DFT results

Mg8RhBi2 (C2/m) by DFT-r2SCAN -> absorption cross section per particle volume (C_abs/V) for a small sphere immersed in water, 400 to 700 nm 12 μm²/μm³, absorption cross section per particle volume (C_abs/V) for a small sphere immersed in water, 700 to 1350 nm 4.8 μm²/μm³
KLi2AsBr6 (R-3) by r²SCAN+rVV10 -> EFG tensor eigenvalue Vzz for K -1.19 ×10²¹ V/m², K-site field-gradient asymmetry parameter 0.00, K quadrupolar coupling magnitude 1.74 MHz, highest ν_NQR(K) 0.870 MHz, EFG tensor eigenvalue Vzz for Li 0.009 ×10²¹ V/m², Li-site field-gradient asymmetry parameter 0.00
SiTeS (P21/c) by DD-r²SCANH with spin-orbit coupling -> calculated VBM–CBM gap 2.66 eV
Rb3K2LiSb2 (R-3m) by DFT-HSE06 -> volume per atom 40.1 A^3/atom
Sc4Ag2ZnIn (R-3m) by DFT-r2SCAN -> volume per atom 20.3 A^3/atom
LiSrMgSn2 (I-4m2) by DFT-r2SCAN -> interband part of Im ε(ω) at a photon energy of 3 eV 12, interband part of Im ε(ω) at a photon energy of 5 eV 6.5
TaNb4 (I4/mmm) by DFT-PBEsol -> electrical resistivity at 300 K 18.6 μΩ·cm
Hf3Sn (I4/mmm) by G0W0@r²SCAN -> G0W0 electron lifetime at 2 eV 4.3 fs, inelastic mean free path (IMFP) of 2 eV electrons from G₀W₀ 1.7 nm, inelastic mean free path (IMFP) of 5 eV electrons from G₀W₀ 0.5 nm, inelastic lifetime τ of 2 eV holes in the G0W0 approximation 3.4 fs, hole IMFP at 2 eV (G0W0) 0.9 nm
TiCr3Te8 (R-3m), sheet, 1L nanosheet by rev-vdW-DF2 -> enthalpy of formation -0.18 eV/atom
WC-type HfS (P-6m2), -2.4% biaxial strain in the (11-20) plane by DFT-HSE06 -> mean density of states in a window of roughly ±0.2 eV centred on EF 0.039 states/eV per atom
cubic trilithium antimonide by DFT-r2SCAN -> lattice constant a 6.537 angstrom, crystallographic density Dx 3.391 g/cm3, average nearest-neighbor distance ⟨dNN⟩ 2.830 angstrom, average distance between Sb and its 8 nearest neighbours 2.830 angstrom [measured: a = 6.56 Å (β, cubic), density = 3.34 g/cm³ (β, BiF3 type, X-ray density)]
ZnTiSb2O6 (P1) by DFT-r2SCAN -> shear modulus μ 28.5 GPa, E 73.8 GPa, Poisson coefficient 0.29, crystallographic density Dx 5.54 g/cm3, incompressibility K 50.6 GPa, universal elastic anisotropy index 3.7
AlSb2O6 (P321) by DFT-r2SCAN -> maximum ρλ over the transport axes 62.5 ×10⁻¹⁶ Ω m²
KTlPb2Br6 (R3) by DFT-HSE06 -> photon energy at which the absorption coefficient reaches 10 μm⁻¹ 3.769 eV, reflectance at 589 nm 12.37 %, refractive index at 589 nm 2.085, 589 nm extinction coefficient 0.000, refractive index at 193 nm 1.919, 193 nm extinction coefficient 1.326
Ta3S2 (Aem2), dilute Cu solute by DFT-r2SCAN (remark: it replaces S) -> enthalpy of solution at saturation 1.50 eV, solute relaxation volume -5.0 Å³ per solute atom
InGaAsP (P-4m2), +1.5% strain along the [001] axis, no transverse cell relaxation by DFT-r2SCAN -> calculated VBM–CBM gap 0.71 eV
La5Zn2Ge (I4/mcm) by DFT-r2SCAN -> EFG tensor eigenvalue Vzz for Ge 4.54 ×10²¹ V/m², Ge-site field-gradient asymmetry parameter 0.00
amorphous Hf58Ti21Si11Y10 oxide by r²SCAN+rVV10 (remark: a learned potential made the glass; this method failed its lab check; its conductivities tend to be low) -> κAF at 600 K 0.962 W m⁻¹ K⁻¹
lithium permanganate (Cmcm), Cr_Mn, 16.7% Cr substitution by r²SCAN+rVV10 -> total magnetic moment per cell 1 μB, maximum atom-resolved spin moment 0.480 μB
MgCdS2 (R3m), electrons by HSE06 + SOC -> thermopower at 300 K for a doping level of 1e+18 cm⁻³ -301 uV/K, thermopower at 300 K for a doping level of 1e+19 cm⁻³ -126 uV/K, thermopower at 300 K for a doping level of 1e+20 cm⁻³ -33 uV/K
dicobalt boride (I4/mcm), NM calculation by AM05 -> mean density of states in a window of roughly ±0.4 eV centred on EF 1.555 states/eV per atom
In2GaAlSb4 (P-4m2) by DFT-r2SCAN -> stiffness matrix element C13 36.63 GPa, stiffness matrix element C33 73.55 GPa, stiffness matrix element C44 34.65 GPa, Poisson's ratio (Hill) 0.266, HV (empirical estimate) 4.098 GPa, speed of sound (longitudinal, polycrystalline) 4.023 km/s
Na3Sc3HfO8 (R-3m) by DFT-r2SCAN -> enthalpy of formation -3.21 eV/atom
YCo3ZnB (P6/mmm) by DFT-r2SCAN -> DOS(EF) 0.60 per eV per atom